Formula  Space group  Method  Remark  Result
Ga2Ir3La3  Cmcm  r2SCAN  -  DOS at EF with SOC 0.51 per eV per atom
Pr2(C2O4)(HPO3)2·4H2O  P-1  r2SCAN  The zero-point shift is larger than 1.5 eV, far beyond any that we have tested, so it's doubtful; By 300 K the gap moves by over half of itself, which is too much for a theory of second order  hole Fröhlich polaron binding energy 1044 meV; electron polaron binding energy (Fröhlich model) 821 meV